DFT results

Calculations on La₄Au₃Ag [Pmm2] with vdW-DF2 yield a cell volume of 247.9 Å³ and a number of formula units Z of 1.
Calculations on BaMgPtAg [R3m] with r2SCAN meta-GGA yield a cell volume (hexagonal axes) of 314.3 Å³ and a number of formula units Z of 3.
With GAM, we obtain for Ba₂Cd₂P₂O [I4/mmm] a cell volume of 364.4 Å³, a number of formula units Z of 2 and a volume per atom of 26.03 Å³.
With DFT (PBE), we obtain for TiOsP [Pnma] a cell volume of 168.7 Å³ and a number of atoms in the cell of 12.
Calculations on AsGaAlSb₃ [Imm2] with DFT (PBEsol) yield a cell volume of 345.5 Å³ and a number of formula units Z of 2.
With r2SCAN meta-GGA, we obtain for NiCuSn₄ [P4/mmm] a cell volume of 126.6 Å³ and a number of atoms in the cell of 6.
With SevenNet-0 (machine-learned potential), we obtain for Hf₂NbN₃ [P3̄m1] a cell volume (Z = 1) of 69.40 Å³.
Calculations on B2 KCl with r2SCAN meta-GGA yield a cell volume (Z = 1) of 53.56 Å³.
Calculations on BaSb₂S₄ [P2₁/c] with r2SCAN+rVV10 yield a cell volume of 1485 Å³, a number of formula units Z of 8 and a volume per atom of 26.52 Å³.
Calculations on Na₂S₂O₇ [C2/c] with r2SCAN meta-GGA yield a cell volume (Z = 4) of 533.7 Å³.
With DFT (PBE), we obtain for cubic CaZrO₃ a cell volume (Z = 1) of 70.86 Å³ and a volume per atom of 14.17 Å³.
With DFT (PBE), we obtain for Ta2Os5AlB2 [P4/mbm] a cell volume (Z = 2) of 263.4 Å³.